DFT results

SevenNet-0 (machine-learned potential) gives CrSi2 [I4/mmm] a frequency of the lowest Γ-point optical mode (negative values denote imaginary frequencies) of 232.9 cm-1.
MACE-MPA-0 (machine-learned potential) gives CdZn3O4 [P-4m2] (+0.5% uniaxial strain along [001]) a frequency of the lowest Γ-point optical mode (negative values denote imaginary frequencies) of 66.06 cm-1.
DFT-r2SCAN gives Cd3Zn2Te5 [R3m] (+3% uniaxial strain along [11-20], other dimensions held) a frequency of the lowest Γ-point optical mode (negative values denote imaginary frequencies) of 23.25 cm-1.
DFT-PBEsol predicts that KYS2 [P-3m1] (on the lattice of KBiS2) has a frequency of the lowest Γ-point optical mode (negative values denote imaginary frequencies) of 69.47 cm-1, an ε∞ (isotropic average) of 4.803, a static refractive index n(0) averaged over directions of 2.192 and a linear birefringence (e-ray index minus o-ray index) of -0.289.
EAM (force field) gives Ta2W3Mo2 [R-3m] a frequency of the lowest Γ-point optical mode (negative values denote imaginary frequencies) of 120.6 cm-1.
SevenNet-0 (machine-learned potential) predicts that BaLiSeF [P4/nmm] has a frequency of the lowest Γ-point optical mode (negative values denote imaginary frequencies) of 66.45 cm-1.
PBEsol+D3 gives B4P2BiSb [P-4m2] a frequency of the lowest Γ-point optical mode (negative values denote imaginary frequencies) of 88.69 cm-1.
DFT-HSE06 gives Co2NbSi2 [I4/mmm] (+2.4% biaxial strain in the (100) plane) a frequency of the lowest Γ-point optical mode (negative values denote imaginary frequencies) of 135.5 cm-1.
DFT-r2SCAN predicts that Cu2ZnSnS3Se [P1] (+1% uniaxial strain along [010]) has a frequency of the lowest Γ-point optical mode (negative values denote imaginary frequencies) of 69.95 cm-1.
DFT-r2SCAN predicts that Rb2ZrClI3Br2 [Cm] (+2% uniaxial strain along [001]) has a frequency of the lowest Γ-point optical mode (negative values denote imaginary frequencies) of 16.75 cm-1, an ε∞ (isotropic average) of 3.423 and a static refractive index n(0) averaged over directions of 1.850.
PET-OMat-S (machine-learned potential) predicts that HfRuVN3 [Imm2] has a frequency of the lowest Γ-point optical mode (negative values denote imaginary frequencies) of 62.98 cm-1.
DFT-PBEsol gives AuAlS2 [P3m1] a frequency of the lowest Γ-point optical mode (negative values denote imaginary frequencies) of -84.75 cm-1, an ε∞ (isotropic average) of 11.09 and a static refractive index n(0) averaged over directions of 3.329.
HISS predicts that T′-lanthanum copper oxide (+3% biaxial strain in the (110) plane, other dimensions held) has a frequency of the lowest Γ-point optical mode (negative values denote imaginary frequencies) of 101.4 cm-1.
DFT-r2SCAN predicts that MgScTiCSn [Pmmm] (+0.75% uniaxial strain along [010]) has a frequency of the lowest Γ-point optical mode (negative values denote imaginary frequencies) of 124.2 cm-1.
HSE12s predicts that SrCa2Ga [P4/mmm] has a frequency of the lowest Γ-point optical mode (negative values denote imaginary frequencies) of 58.17 cm-1.
DFT-PBEsol predicts that Ti4CN2 [I4/mmm] has a frequency of the lowest Γ-point optical mode (negative values denote imaginary frequencies) of 238.7 cm-1, a ρab (phonon-limited, 300 K) of 31.74 μΩ-cm, a c-axis electron-phonon resistivity at 300 K of 36.82 μΩ-cm, an electron-phonon interaction constant lambda of 0.553 and an electronic mean free path ℓ at 300 K of 3.322 nm.
Stillinger-Weber (force field) gives Cd5S4Te [I-4] a frequency of the lowest Γ-point optical mode (negative values denote imaginary frequencies) of 102.2 cm-1.
DFT-r2SCAN gives Cs2CaCl2I2 [I4/mmm] (-1.5% uniaxial strain along [100]) a frequency of the lowest Γ-point optical mode (negative values denote imaginary frequencies) of 30.64 cm-1, an ε∞ (isotropic average) of 2.857 and a static refractive index n(0) averaged over directions of 1.690.
DFT-r2SCAN gives HfPt2Ag [I4/mmm] a frequency of the lowest Γ-point optical mode (negative values denote imaginary frequencies) of 114.4 cm-1, a ρab (phonon-limited, 300 K) of 12.27 μΩ-cm, a c-axis electron-phonon resistivity at 300 K of 5.119 μΩ-cm, an electron-phonon interaction constant lambda of 0.165 and an electronic mean free path ℓ at 300 K of 18.72 nm.
DFT-PBEsol gives YWN3 [Pm] a frequency of the lowest Γ-point optical mode (negative values denote imaginary frequencies) of 143.5 cm-1.
DFT-r2SCAN predicts that TaCr2 [Fd-3m] (+1% uniaxial strain along [111]) has a frequency of the lowest Γ-point optical mode (negative values denote imaginary frequencies) of 151.4 cm-1.
PET-OMat-S (machine-learned potential) gives Li2CdGeS3Se [Cm] a frequency of the lowest Γ-point optical mode (negative values denote imaginary frequencies) of 66.18 cm-1.
rVV10 gives TaPt2SSe5 [P3m1] (at 3 GPa) a frequency of the lowest Γ-point optical mode (negative values denote imaginary frequencies) of 29.98 cm-1.
rVV10 gives C20H8I2Mn2O8S2 [P-1] a frequency of the lowest Γ-point optical mode (negative values denote imaginary frequencies) of 38.93 cm-1.
DFT-PBEsol gives BaMg4Ga2Pb [P4/mmm] a frequency of the lowest Γ-point optical mode (negative values denote imaginary frequencies) of 64.93 cm-1.
vdW-DF-C09 gives ScCu4Al [F-43m] a frequency of the lowest Γ-point optical mode (negative values denote imaginary frequencies) of 92.96 cm-1.
PET-OMat-S (machine-learned potential) gives V3B4 [Immm] (+1% uniaxial strain along [100]) a frequency of the lowest Γ-point optical mode (negative values denote imaginary frequencies) of 242.0 cm-1.
PET-MAD-S 1.6 (machine-learned potential) predicts that CsBaHgBi [F-43m] has a frequency of the lowest Γ-point optical mode (negative values denote imaginary frequencies) of 29.75 cm-1.
DFT-r2SCAN predicts that CdAlGaSe3Te [P1] (+3% biaxial strain in the (100) plane, other dimensions held) has a frequency of the lowest Γ-point optical mode (negative values denote imaginary frequencies) of 57.93 cm-1, an ε∞ (isotropic average) of 6.278 and a static refractive index n(0) averaged over directions of 2.506.
DFT-HSE06 predicts that Mg4Zn2S4TeSe [Cm] (+1.5% shear strain between [001] and [010]) has a frequency of the lowest Γ-point optical mode (negative values denote imaginary frequencies) of 63.25 cm-1.
DFT-r2SCAN gives CrB-type YGe [Cmcm] (-2.4% uniaxial strain along [100]) a frequency of the lowest Γ-point optical mode (negative values denote imaginary frequencies) of 110.0 cm-1.
vdW-DF-cx predicts that Cs3H2F [P-3m1] has a frequency of the lowest Γ-point optical mode (negative values denote imaginary frequencies) of 36.41 cm-1.